First-principles data

Ca5Cu6O12 (P2/c), (010)-oriented surface, terminated by 3 Ca (out of 5 Ca) over 4 O, Cu6O4, 4 O, 5 Ca, 2 O and 2 O and, on the other side, terminated by 2 Ca (out of 5 Ca) over 2 O and 2 O by r2SCAN (remark: The ionisation energy lies outside the usual range, so it may be wrong) → mean surface energy 1.17 J/m², mean tensile surface stress averaged over directions -0.1 N/m
LaPtGa2Al (Imm2), (112)-oriented surface, terminated by Pt over LaGaAl and, on the other side, terminated by Ga over LaGaAl by r2SCAN → mean surface energy 1.19 J/m², mean tensile surface stress averaged over directions 1.1 N/m
HfRhGa (P-62m), (11-20)-oriented surface, terminated by 2 Ga over 3 Rh and, on the other side, terminated by Ga over 2 Hf by r2SCAN → mean surface energy 2.05 J/m², mean tensile surface stress averaged over directions 1.7 N/m
Li4TaO5 (I4/m), (101)-oriented surface, terminated by O over Li, O and Ta and, on the other side, terminated by Li over O by r2SCAN → mean surface energy 0.89 J/m², mean tensile surface stress averaged over directions -0.6 N/m